[G0W0@r²SCAN] Ra₂PbTiO₆ [P6₃/mmc]: electrons' onset of fast impact ionisation by G0W0 = 9.3 eV, computed band gap by G0W0, as the ionisation rates use it = 2.00 eV, holes' onset of fast impact ionisation by G0W0 = 4.0 eV, lifetime of electrons 15 eV above the conduction bottom by G0W0 = 1.83 fs